DFT results

formula  space group  system  theory  remark  result  experiment
amorphous Sb40Te60  -  -  r2SCAN+rVV10  a learned potential made the glass  mass density ρm 5.857 g/cc; Young modulus 19.237 GPa; mean bond distance 2.905 angstrom; ΔEf 0.005 eV atom⁻¹  -
tetragonal Ti3Cu2 intermetallic  No. 129  -  r2SCAN  -  mass per unit volume 6.08 g/cc; decomposition energy ΔEd (compound minus competing phases) 13 meV per atom; cohesive energy Ec 4.48 eV atom⁻¹; N(EF) 0.54 per eV per atom  -
fcc Ge  -  -  r2SCAN  -  mass per unit volume 6.34 g/cc; cohesive energy Ec 3.30 eV atom⁻¹; N(EF) 0.43 per eV per atom  Ge (Fd-3m): cohesive energy 3.87 eV per atom (bulk 3D crystal); Ge (fcc, Fd-3m): density 5.32 g/cm³ (293 K)
orthorhombic Ti2PdCu2 intermetallic  No. 71  no spin  r2SCAN  -  mass per unit volume 7.81 g/cc; cohesive energy Ec 4.50 eV atom⁻¹; N(EF) 0.739 per eV per atom  -
rhombohedral strontium lead fluoride SrPbF6  No. 148  -  r2SCAN  -  mass per unit volume 4.147 g/cc; mean nearest-neighbor separation 2.114 angstrom; d_min(Pb–first shell) 2.071 angstrom; longest center-to-vertex distance in the Pb coordination polyhedron 2.071 angstrom  -
amorphous Zr57Fe27Hf16 (at.%)  -  -  r2SCAN  a learned potential made the glass  mass density ρm 8.018 g/cc; average coordination number 12.327; mean bond distance 3.045 angstrom; ΔEf 0.102 eV atom⁻¹  -
monoclinic Hf5Au intermetallic  No. 12  -  r2SCAN  -  mass per unit volume 14.19 g/cc; mean nearest-neighbor separation 2.956 angstrom; cell length a 10.76 angstrom; cell parameter along the b axis 3.251 angstrom; lattice parameter c 7.900 angstrom; conventional-cell β 112.7 deg  -
tetragonal Na2InBO4  No. 82  -  PBEsol  -  mass per unit volume 4.114 g/cc; mean nearest-neighbor separation 1.781 angstrom; cell length a 5.083 angstrom; lattice parameter c 7.363 angstrom; mean distance between the indium site and the 4 closest atoms 2.057 angstrom  -
NaLiBeS2  P3m1  -  r2SCAN+rVV10  -  mass per unit volume 2.13 g/cc; decomposition energy ΔEd (compound minus competing phases) 76 meV per atom; cohesive energy Ec 3.83 eV atom⁻¹  -
tetragonal thallium gold sulfide TlAuS2  No. 100  -  r2SCAN  -  mass per unit volume 7.61 g/cc; decomposition energy ΔEd (compound minus competing phases) 11 meV per atom; cohesive energy Ec 3.11 eV atom⁻¹  -
tetragonal barium bismuth oxide Ba5Bi2O2  No. 123  -  r2SCAN+rVV10  -  mass per unit volume 6.19 g/cc; decomposition energy ΔEd (compound minus competing phases) 42 meV per atom; cohesive energy Ec 4.37 eV atom⁻¹  -
trigonal Sn3SeTe2  No. 164  P-3m1 order with 17% unlike pairs  PBEsol  -  mass per unit volume 6.539 g/cc; mean nearest-neighbor separation 3.069 angstrom; cell length a 4.354 angstrom; lattice parameter c 21.35 angstrom  -
monoclinic copper nickel tungsten sulfide Cu2NiWS6  No. 4  -  r2SCAN+rVV10  -  mass per unit volume 4.85 g/cc; decomposition energy ΔEd (compound minus competing phases) 53 meV per atom; cohesive energy Ec 4.48 eV atom⁻¹; N(EF) 0.13 per eV per atom  -
cubic niobium iron antimonide Nb4Fe5Sb4  No. 215  -  r2SCAN  -  mass per unit volume 8.77 g/cc; decomposition energy ΔEd (compound minus competing phases) 139 meV per atom; cohesive energy Ec 4.65 eV atom⁻¹; N(EF) 0.15 per eV per atom  -
trigonal barium iridium oxide Ba4Ir2O9  No. 164  -  r2SCAN  -  mass per unit volume 7.50 g/cc; decomposition energy ΔEd (compound minus competing phases) 25 meV per atom; cohesive energy Ec 5.27 eV atom⁻¹; N(EF) 0.17 per eV per atom  -
KNa2Sc2TiSe6  C2/m  -  r2SCAN  -  mass per unit volume 4.10 g/cc; decomposition energy ΔEd (compound minus competing phases) 14 meV per atom; cohesive energy Ec 4.27 eV atom⁻¹  -
tetradymite-type Bi2Te2Se  -  -  rev-vdW-DF2  -  mass per unit volume 7.59 g/cc; decomposition energy ΔEd (compound minus competing phases) -10 meV per atom  density 8.08 g/cm³ (kawazulite, calculated from X-ray cell)
Ag4InGa5  Cm  -  PBEsol  -  mass per unit volume 7.852 g/cc; mean nearest-neighbor separation 2.689 angstrom; cell length a 12.78 angstrom; cell parameter along the b axis 4.461 angstrom; lattice parameter c 7.617 angstrom; conventional-cell β 119.3 deg  -
trigonal Au3Ag4Zn2In3 intermetallic  No. 156  -  r2SCAN  -  mass per unit volume 11.13 g/cc; mean nearest-neighbor separation 2.842 angstrom; cell length a 3.075 angstrom; lattice parameter c 27.27 angstrom; mean distance between the zinc site and the 12 closest atoms 2.945 angstrom  -
monoclinic Fe7Ga3 intermetallic  No. 12  -  r2SCAN  -  mass per unit volume 8.06 g/cc; decomposition energy ΔEd (compound minus competing phases) 18 meV per atom; cohesive energy Ec 4.22 eV atom⁻¹; N(EF) 0.42 per eV per atom  -
amorphous La2O3–SiO2–Al2O3 (42.1 mol% La2O3, 41.3 mol% SiO2, 16.7 mol% Al2O3)  -  -  r2SCAN+rVV10  a learned potential made the glass  dens. 4.90 g/cc  -
rhombohedral cesium magnesium hydride CsMgH3  No. 166  -  r2SCAN  -  mass per unit volume 3.20 g/cc; decomposition energy ΔEd (compound minus competing phases) -1 meV per atom; cohesive energy Ec 2.21 eV atom⁻¹  -
Sr3Tm2Si5  Cmcm  -  r2SCAN  -  mass per unit volume 5.05 g/cc; decomposition energy ΔEd (compound minus competing phases) 76 meV per atom; N(EF) 0.39 per eV per atom  -
tetragonal magnesium niobium silicide MgNb2Si  No. 100  -  r2SCAN  -  mass per unit volume 5.46 g/cc; decomposition energy ΔEd (compound minus competing phases) 144 meV per atom; cohesive energy Ec 5.16 eV atom⁻¹; N(EF) 0.54 per eV per atom  -